a-Ge–Sb–Se (43 at.% Ge, 25 at.% Sb and 32 at.% Se) was studied in r2SCAN+rVV10 (remark: a learned potential made the glass), where its vibrational entropy S_vib at 300 K equals 4.90 k_B per atom and its vibrational zero-point energy equals 25.6 meV/atom.

Within PBEsol+DMFT, Mo3Ti4 (Cm) (under biaxial strain of +1% in the (010) plane) is found to have an electronic specific heat coefficient Cel/T of 23.429 mJ/(mol K²).

Within r2SCAN+rVV10, YO(NO3) (yttrium oxynitrate) (Pcca) is found to have a Cv(50 K) of 16.8 J/(mol K), a Cv(100 K) of 46.8 J/(mol K), a Cv(200 K) of 79.2 J/(mol K), a Cv(298 K) of 98.4 J/(mol K), a Cv(600 K) of 127.2 J/(mol K) and a Cv(1000 K) of 139.8 J/(mol K).

SrVO5P (C2/c) was studied in r2SCAN+U, where its Cv(50 K) equals 19.2 J/(mol K), its Cv(100 K) equals 56.8 J/(mol K), its Cv(200 K) equals 109.6 J/(mol K), its Cv(298 K) equals 139.2 J/(mol K), its Cv(600 K) equals 177.6 J/(mol K) and its Cv(1000 K) equals 190.4 J/(mol K).

FeCSi (C2/m) was studied in PBEsol+DMFT (remark: not the ground state), where its electronic specific heat coefficient Cel/T equals 7.758 mJ/(mol K²).

Pd6Bi2Te (Immm) was studied in r2SCAN, where its convex hull distance ΔE_hull equals 103 meV/atom, its cohesive energy equals 3.69 eV/atom, its electronic DOS g(EF) equals 0.44 per eV per atom, its bare electronic specific heat coefficient γ equals 9.27 mJ/(mol K²), its theoretical density equals 11.14 g/cm3 and its heat of formation with spin-orbit effects included equals -0.156 eV/atom.

Within r2SCAN, InY3 (I4/mmm) is found to have a convex hull distance ΔE_hull of 62 meV/atom, a cohesive energy of 4.00 eV/atom, an electronic DOS g(EF) of 0.70 per eV per atom, a bare electronic specific heat coefficient γ of 6.64 mJ/(mol K²) and a theoretical density of 5.46 g/cm3.

Within r2SCAN+U, ReCoCa2O6 (P2_1/c) is found to have a Cv(50 K) of 27 J/(mol K), a Cv(100 K) of 83 J/(mol K), a Cv(200 K) of 160 J/(mol K), a Cv(298 K) of 198 J/(mol K), a Cv(600 K) of 234 J/(mol K) and a Cv(1000 K) of 244 J/(mol K).